Simulation summary

| crystal | space group | theory | states at the Fermi level [per eV per atom] |
|---|---|---|---|
| Sc5Rh6In | Immm, #71 | DFT (r2SCAN) | 0.22 |
| TlCr2Se4 | P2/m, #10 | r2SCAN+rVV10 | 0.32 |
| Mg2AlSn | I4/mmm, #139 | DFT (r2SCAN) | 0.36 |
| SrCuAu4Ga2 | R-3m | DFT (r2SCAN) | 0.34 |
| BaMg2Al2 | I4/mmm, #139 | DFT (r2SCAN) | 0.46 |
| V4Ru5In | P4/mmm, #123 | DFT (r2SCAN) | 0.85 |
| Fe3Ni6Ga | P21/m, #11 | DFT (r2SCAN) | 0.59 |
| Heusler LuPd2In | Fm-3m, #225 | DFT (r2SCAN) | 0.43 |
| Sc2AgSe | Cmcm, #63 | DFT (r2SCAN) | 0.52 |
| TaNb4Mo5 | P4/mmm, #123 | DFT (r2SCAN) | 0.58 |
| Y5GeSe4 | Immm, #71 | DFT (r2SCAN) | 0.38 |
| CaPd3In2 | P63/mmc, #194 | DFT (r2SCAN) | 0.39 |
| TaNbCAs | P-6m2, #187 | DFT (r2SCAN) | 0.31 |
| SrHfTe3 | Pnma, #62 | r2SCAN+rVV10 | 0.026 |
| CoBe3 | I4/mmm, #139 | DFT (r2SCAN) | 0.095 |
| Y5HfIr6 | Cmmm | DFT (r2SCAN) | 0.34 |
| Ce2Ni5C3 | P4/mbm, #127 | DFT (r2SCAN) | 0.72 |
| PdAg5 | Immm, #71 | DFT (r2SCAN) | 0.26 |
| Cs3In2PuBr9 | C2/m, #12 | r2SCAN+U | 0.19 |
| SrCa12Ag6 | Im-3, #204 | DFT (r2SCAN) | 0.63 |
| TaNb3Zn8 | P3m1, #156 | DFT (r2SCAN) | 0.37 |
| MnAu3In | P21/m, #11 | DFT (r2SCAN) | 0.26 |
| Am5V2O12 | C2/m | r2SCAN+U | 0.46 |
| CaRu2B2 | I4/mmm, #139 | DFT (r2SCAN) | 0.36 |
| Mg3Pd4Si | I4/mmm, #139 | DFT (r2SCAN) | 0.39 |
| YHg3 | P63/mmc, #194 | DFT (r2SCAN) | 0.46 |
| Ta6VMo | I4/mmm, #139 | DFT (r2SCAN) | 0.93 |
| Sc6Mg2N | Fm-3m, #225 | DFT (r2SCAN) | 0.67 |
| Ca2Ir4SnGe3 | P-4m2, #115 | DFT (r2SCAN) | 0.40 |
| Ca2Rh4AuSb3 | P-4m2, #115 | DFT (r2SCAN) | 0.57 |
| Nb5Ag | Cmmm | DFT (r2SCAN) | 0.89 |
| SrPd2ZnAl | I-4m2, #119 | DFT (r2SCAN) | 0.39 |